Simulation summary

| compound | symmetry | method | result |
|---|---|---|---|
| orthorhombic B7 Fe1 Hf3 | Cmcm, #63 | r²SCAN | energy above the convex hull 83 meV atom⁻¹; cohesion energy 6.94 eV atom⁻¹; DOS(E_F) 0.27 per eV per atom; γ_bare 7.0 mJ/(mol K²); crystallographic density D_x 10.43 g/cc; formation energy with SOC -0.840 eV atom⁻¹ |
| monoclinic As1 Ba1 Bi1 | P2_1/m, #11 | r²SCAN+rVV10 | energy above the convex hull 1 meV atom⁻¹; cohesion energy 3.52 eV atom⁻¹; DOS(E_F) 0.37 per eV per atom; γ_bare 2.64 mJ/(mol K²); crystallographic density D_x 6.92 g/cc; formation energy with SOC -0.921 eV atom⁻¹ |
| tetragonal Pd3 Pt4 W1 | I4/mmm, #139 | r²SCAN | energy above the convex hull 21 meV atom⁻¹; cohesion energy 5.55 eV atom⁻¹; DOS(E_F) 0.62 per eV per atom; γ_bare 11.76 mJ/(mol K²); crystallographic density D_x 17.59 g/cc; formation energy with SOC -0.165 eV atom⁻¹ |
| Co2FeGe | P4/mmm | r²SCAN | energy above the convex hull 50 meV atom⁻¹; cohesion energy 4.65 eV atom⁻¹; DOS(E_F) 0.24 per eV per atom; γ_bare 2.24 mJ/(mol K²); crystallographic density D_x 8.77 g/cc |
| Ac2Fe2Si2C | C2/m | r²SCAN | energy above the convex hull 0.0 meV atom⁻¹; cohesion energy 5.17 eV atom⁻¹; DOS(E_F) 0.18 per eV per atom; γ_bare 2.94 mJ/(mol K²); crystallographic density D_x 7.50 g/cc; formation energy with SOC -0.413 eV atom⁻¹ |
| rhombohedral ordered NbSe0.5S1.5 | R-3m, #166 | r²SCAN+rVV10 | energy above the convex hull 60 meV atom⁻¹; cohesion energy 5.37 eV atom⁻¹; DOS(E_F) 0.57 per eV per atom; γ_bare 4.02 mJ/(mol K²); crystallographic density D_x 4.83 g/cc |
| orthorhombic Cs1 Te5 Ti1 U1 | Pmma, #51 | r²SCAN+rVV10 | energy above the convex hull 0.0 meV atom⁻¹; cohesion energy 4.05 eV atom⁻¹; DOS(E_F) 0.29 per eV per atom; γ_bare 5.52 mJ/(mol K²); crystallographic density D_x 6.52 g/cc; formation energy with SOC -1.022 eV atom⁻¹ |
| tetragonal Ba2 Pt1 Rh3 Sn4 | P-4m2, #115 | r²SCAN | energy above the convex hull 48 meV atom⁻¹; cohesion energy 4.58 eV atom⁻¹; DOS(E_F) 0.70 per eV per atom; γ_bare 16.5 mJ/(mol K²); crystallographic density D_x 8.80 g/cc; formation energy with SOC -0.662 eV atom⁻¹ |